| Crystal | Space group | System | Method | Result | measured |
|---|---|---|---|---|---|
| Cs2AgYCl6 | Fm-3m, no. 225 | - | r²SCAN | ρ 3.652 g/cm3; average nearest-neighbour interatomic distance 2.869 Å; unit cell dimension a 10.71 Å; Y-site bond length averaged over the 6 nearest neighbours 2.627 Å | a = 10.698 Å (cubic elpasolite (K2NaAlF6 type)) |
| CoMnO3 | C2/m | - | PBE+U | ρ 4.95 g/cm3; Fermi-level density of states 0.20 per eV per atom | - |
| ordered GeTe0.5Se0.5 | P2_1/c, no. 14 | - | r²SCAN+rVV10 | ρ 5.55 g/cm3; energy relative to the most stable decomposition products 9 meV per atom; cohesive energy Ec 3.48 eV/atom | - |
| SmPt2Al3 | P6/mmm, no. 191 | - | GGA-PBE | ρ 9.50 g/cm3; energy relative to the most stable decomposition products 51 meV per atom; Fermi-level density of states 0.43 per eV per atom | - |
| RbSbB2O6 | Cc, no. 9 | - | r²SCAN | ρ 4.21 g/cm3; energy relative to the most stable decomposition products -3 meV per atom; cohesive energy Ec 5.48 eV/atom | - |
| FeIrSi | Pnma | - | r²SCAN | ρ 11.20 g/cm3; cohesive energy Ec 5.92 eV/atom; Fermi-level density of states 0.15 per eV per atom | - |
| CaPbHgF6 | P3m1 | - | r²SCAN | ρ 6.93 g/cm3; energy relative to the most stable decomposition products 16 meV per atom; cohesive energy Ec 3.97 eV/atom | - |
| HgS | P6_3/mmc, no. 194 | - | GGA-PBEsol | ρ 9.222 g/cm3; average nearest-neighbour interatomic distance 2.758 Å; unit cell dimension a 3.831 Å; lattice constant c 6.592 Å; shortest interatomic distance involving Hg 2.758 Å | HgS (red, hexagonal, P3121): density 8.17 g/cm³ (298 K) |
| PdPtSi2 | Pmn2_1, no. 31 | - | r²SCAN | ρ 9.95 g/cm3; energy relative to the most stable decomposition products -11 meV per atom; Fermi-level density of states 0.24 per eV per atom | - |
| LiScBr3 | P-6c2, no. 188 | - | HSEsol | ρ 3.98 g/cm3 | - |
| Cs4Ag3AuI8 | Pm, no. 6 | - | r²SCAN+rVV10 | ρ 5.33 g/cm3; energy relative to the most stable decomposition products 39 meV per atom; cohesive energy Ec 2.74 eV/atom | - |
| BaSnGe4 | P6/mmm, no. 191 | - | r²SCAN | ρ 6.20 g/cm3; energy relative to the most stable decomposition products 202 meV per atom; cohesive energy Ec 3.60 eV/atom; Fermi-level density of states 0.31 per eV per atom | - |
| CaRe2O6 | C2/m | no spin | r²SCAN | ρ 7.46 g/cm3; cohesive energy Ec 5.90 eV/atom; Fermi-level density of states 0.18 per eV per atom | - |
| Cs4UO5 | I4, no. 79 | - | r²SCAN+rVV10 | ρ 6.03 g/cm3; energy relative to the most stable decomposition products 38 meV per atom; cohesive energy Ec 4.75 eV/atom | - |
| Hg2Sn3S8 | C2/m, no. 12 | - | r²SCAN+rVV10 | ρ 5.60 g/cm3; energy relative to the most stable decomposition products 29 meV per atom; cohesive energy Ec 3.21 eV/atom | - |
| LiHB2O4 | P2_1, no. 4 | - | r²SCAN | ρ 2.75 g/cm3; energy relative to the most stable decomposition products 46 meV per atom; cohesive energy Ec 5.69 eV/atom | - |
| KMnO2 | Pmma, no. 51 | - | r²SCAN+U+rVV10 | ρ 4.06 g/cm3; energy relative to the most stable decomposition products 8 meV per atom | - |
| La5Pt2In4 | Pbam, no. 55 | - | r²SCAN | ρ 8.34 g/cm3; energy relative to the most stable decomposition products -1 meV per atom; cohesive energy Ec 4.61 eV/atom; Fermi-level density of states 0.64 per eV per atom | - |
| Na2SrCo(PO4)2 | P2_1/c, no. 14 | - | r²SCAN | ρ 3.91 g/cm3; energy relative to the most stable decomposition products -8 meV per atom; cohesive energy Ec 5.22 eV/atom | - |
| TcOF2 | I4/mcm | - | r²SCAN+rVV10 | ρ 4.56 g/cm3; energy relative to the most stable decomposition products 112 meV per atom; cohesive energy Ec 4.84 eV/atom | - |
| HfTi2C3 | P-3m1, no. 164 | - | GGA-PBEsol | ρ 8.035 g/cm3; average nearest-neighbour interatomic distance 2.190 Å; unit cell dimension a 3.120 Å; lattice constant c 7.605 Å; Hf-site bond length averaged over the 6 nearest neighbours 2.257 Å | - |
| Ca2MgCd2 | P4/mbm, no. 127 | - | r²SCAN | ρ 3.84 g/cm3; energy relative to the most stable decomposition products 53 meV per atom; cohesive energy Ec 1.87 eV/atom; Fermi-level density of states 0.73 per eV per atom | - |
| Zr2NBr2 | P-3m1, no. 164 | - | r²SCAN+rVV10 | ρ 6.04 g/cm3; energy relative to the most stable decomposition products 18 meV per atom; cohesive energy Ec 5.64 eV/atom; Fermi-level density of states 0.27 per eV per atom | - |
| Y4Ni2C5 | Pmm2, no. 25 | - | r²SCAN | ρ 5.67 g/cm3; energy relative to the most stable decomposition products -2 meV per atom; cohesive energy Ec 6.28 eV/atom; Fermi-level density of states 0.24 per eV per atom | - |
| Ba2NF | R-3m, no. 166 | - | r²SCAN+rVV10 | ρ 5.68 g/cm3; energy relative to the most stable decomposition products -17 meV per atom; cohesive energy Ec 4.56 eV/atom | - |
| CsCl-type RhZn | - | - | r²SCAN+rVV10 | ρ 10.62 g/cm3; energy relative to the most stable decomposition products -41 meV per atom; cohesive energy Ec 4.19 eV/atom; Fermi-level density of states 0.46 per eV per atom | - |
| Fe3NiP2 | Pmn2_1, no. 31 | - | GGA-PBE | ρ 7.26 g/cm3; energy relative to the most stable decomposition products -10 meV per atom; cohesive energy Ec 4.91 eV/atom; Fermi-level density of states 0.31 per eV per atom | - |
| YMgB4 | Cmmm | - | r²SCAN | ρ 4.01 g/cm3; energy relative to the most stable decomposition products 87 meV per atom; cohesive energy Ec 5.56 eV/atom; Fermi-level density of states 0.13 per eV per atom | - |
| NaHgF4 | I-4m2, no. 119 | - | r²SCAN | ρ 5.41 g/cm3; energy relative to the most stable decomposition products 152 meV per atom; cohesive energy Ec 2.60 eV/atom | - |
| BiSnO2Cl | I4mm, no. 107 | - | r²SCAN+rVV10 | ρ 7.05 g/cm3; energy relative to the most stable decomposition products 45 meV per atom; cohesive energy Ec 4.07 eV/atom | - |
| In2ZrF6 | I4_1, no. 80 | - | GGA-PBE | ρ 2.65 g/cm3; energy relative to the most stable decomposition products 47 meV per atom; cohesive energy Ec 4.78 eV/atom | - |
| Ru2ZnB2 | I4_1/amd, no. 141 | - | r²SCAN | ρ 9.11 g/cm3; energy relative to the most stable decomposition products 100 meV per atom; cohesive energy Ec 5.50 eV/atom; Fermi-level density of states 0.41 per eV per atom | - |